* Na4SbI (I41/amd), 121Sb Mössbauer spectrum: r2SCAN+rVV10 Sb isomer shift relative to InSb 1.39 mm/s, Mössbauer quadrupole coupling of antimony 1.22 mm/s, V_zz(Sb) -2.79 ×10²¹ V/m², asymmetry parameter of the electric field gradient at Sb 0.00
* monoclinic Na4ScSbO6 (C2), Mössbauer hyperfine parameters of 121Sb: r2SCAN Sb isomer shift relative to InSb 7.66 mm/s, Mössbauer quadrupole coupling of antimony 0.66 mm/s, V_zz(Sb) -1.50 ×10²¹ V/m², asymmetry parameter of the electric field gradient at Sb 0.53